Calculated properties

At the DFT (LDA) level, TaFe2In in Fm-3m shows an enthalpy of formation of -0.2 eV per atom.
According to r2SCAN+rVV10, Ag2In4Ni2Bi3Sb in C2 has an enthalpy of formation of 0.1 eV per atom.